MgAu12Al6 in R-3; DFT-r2SCAN; occupation n_5d per Au atom: 9.7; E$_{F}$-referenced center of mass of the occupied Au 5d partial DOS: -5.11 eV; occupation n_3p per Al atom: 2.4; E$_{F}$-referenced center of mass of the occupied Al 3p partial DOS: -4.34 eV
Ca$_{3}$SO$_{6}$ in R-3; LAK; heat of formation: -2.45 eV atom⁻¹
V$_{3}$Cr$_{3}$B$_{8}$ in Pmm2; DFT-r2SCAN; relative change in magnetic moment per unit volumetric strain, (dM/M)/(dV/V): 5.90; bulk modulus of elasticity: 271 GPa
Hf4NiCuAs2 in Pm; DFT-r2SCAN; mean Bader effective charge Q$_{B}$ of Hf: 1.48 e; mean Bader effective charge Q$_{B}$ of Ni: -1.47 e; mean Bader effective charge Q$_{B}$ of Cu: -1.30 e; mean Bader effective charge Q$_{B}$ of As: -1.57 e
Ag$_{2}$Cu$_{3}$F$_{8}$(110) slab in C2/m, 10.2 Å thin film; DFT-r2SCAN; largest local spin magnetic moment μ$_{spin}$: 0.770 μB
FePb$_{2}$C$_{6}$As$_{6}$ in P-31m; rVV10; cell volume per atom: 22.0 Å3/atom
TaW in Cmmm; DFT-r2SCAN; Ta 5d PDOS at E$_{F}$ (states/eV/Ta atom): 0.74; W 5d PDOS at E$_{F}$ (states/eV/W atom): 0.54
LaSF(001) with a V$_{5}$Si$_{3}$(100) overlayer; r2SCAN+rVV10; shortest interatomic distance across the interface: 2.28 angstrom; interface dipole potential step ΔV: -0.60 eV
YSc$_{5}$In$_{2}$ in Pbam; DFT-r2SCAN; main component V$_{zz}$ of the EFG tensor at Y: 1.04 ×10²¹ V/m²; (V$_{xx}$ − V$_{yy}$)/V$_{zz}$ at the Y site: 0.28; main component V$_{zz}$ of the EFG tensor at In: 1.73 ×10²¹ V/m²; (V$_{xx}$ − V$_{yy}$)/V$_{zz}$ at the In site: 0.36; In quadrupolar coupling magnitude: 32.3 MHz; highest nuclear quadrupole resonance frequency of indium: 5.33 MHz
PtSi/InP(110); r2SCAN with HSE06 band edges (remark: this method failed a lab check: a barrier's change between two contacts on one III–V crystal; this method failed a lab check: a barrier's change between two nitrides or other such compounds on Si or Ge); n-type barrier height: 0.35 eV; p-type barrier height: 0.99 eV
C2H4O2 in Pna21; r2SCAN+rVV10; DOS effective mass m$_{d}$* of the conduction band: 10 mₑ; effective density of states in the conduction band at 300 K: 8.1e+20 per cm³; energy separation to the next conduction band: 0.00 eV; effective mass of holes: 8.7 mₑ; effective hole mass for density of states calculations: 12 mₑ; effective valence band density of states (300 K): 1.1e+21 per cm³
Ca$_{2}$AgBiS$_{4}$ in Fmm2, bismuth on the calcium site, in the growth regime where the defect forms most readily; r2SCAN with HSE06 band edges; defect formation energy at the valence band maximum (q = +1): -0.60 eV; defect formation energy at the valence band maximum (q = 0): 0.71 eV; defect formation energy at the valence band maximum (q = -1): 2.59 eV
palmierite-type Ba$_{3}$Nb$_{2}$O$_{8}$ in R-3m, (0001) plane strained biaxially by +0.5%; revTPSS; effective mass of electrons: 0.43 mₑ
NbCoNiPt in Pmmm; DFT-r2SCAN; largest sphere-integrated spin magnetic moment: 1.15 μB
Cu8SiGe in P4/m; optB86b-vdW; cell volume per atom: 12.1 Å3/atom
ZrRuIn$_{5}$ in P4/mmm; DFT-r2SCAN; imaginary part of the dielectric constant due to interband transitions at 0.5 eV: 43; imaginary part of the dielectric constant due to interband transitions at 0.75 eV: 21; imaginary part of the dielectric constant due to interband transitions at 1 eV: 17; imaginary part of the dielectric constant due to interband transitions at 1.25 eV: 18; imaginary part of the dielectric constant due to interband transitions at 1.5 eV: 20; imaginary part of the dielectric constant due to interband transitions at 2 eV: 17
ordered ZnS$_{0.2}$Te$_{0.8}$ in R3m; DFT-r2SCAN; lowest optical-branch frequency at the BZ center (negative for an imaginary mode): 31.99 1/cm
ordered LiVSe$_{0.5}$S$_{2.5}$ in P1; DFT-r2SCAN (remark: doubtful); effective mass of electrons: 1.56 mₑ
CrPt$_{3}$Se$_{8}$ in C2/m; rSCAN; electronic DOS in a window of about ±0.4 eV centered on the Fermi energy: 0.227 states/eV per atom; near-E$_{F}$ spin polarization: 11.24 %; largest local spin magnetic moment μ$_{spin}$: 3.025 μB
cubic perovskite strontium metasilicate, under uniaxial strain of -2.4% in the [110] direction; DFT-r2SCAN; crystal density: 5.612 g/cc; average nearest-neighbor distance: 1.961 angstrom; minimum distance from Sr to its nearest neighbors: 2.528 angstrom; longest Sr bond length in the first coordination shell: 2.590 angstrom; mean transverse normal strain: 0.514 %; vs measured: unstrained SrSiO3 (monoclinic, C2/c): density 3.65 g/cm³
Na$_{5}$Al$_{3}$F$_{14}$ in P4/mnc; DFT-r2SCAN; NN Al–F separation: 1.79 angstrom; NN Na–F separation: 2.24 angstrom
ordered V$_{3}$Ga$_{0.5}$Al$_{0.5}$ in Pm-3; DFT-r2SCAN; main component V$_{zz}$ of the EFG tensor at V: -1.82 ×10²¹ V/m²; (V$_{xx}$ − V$_{yy}$)/V$_{zz}$ at the V site: 0.68; V quadrupolar coupling magnitude: 2.29 MHz; highest nuclear quadrupole resonance frequency of vanadium: 0.467 MHz; main component V$_{zz}$ of the EFG tensor at Ga: 0.76 ×10²¹ V/m²; (V$_{xx}$ − V$_{yy}$)/V$_{zz}$ at the Ga site: 0.00
Cu$_{2}$CdSnSe$_{3}$S in Cm; DFT-HSE06; calculated direct gap E$_{g}$^dir: 0.74 eV; calculated band-gap energy (incl. SOC): 0.68 eV
AlWO$_{4}$ in P2$_{1}$/c; r2SCAN+U; B$_{0}$: 243 GPa